CdSb-type ZnSb / r²SCAN-L / volume of the conventional unit cell 384.3 Å³ / number of formula units Z 8
TiSbS3 (#62) / r²SCAN+rVV10 / unit cell volume (20 atoms) 424.4 Å³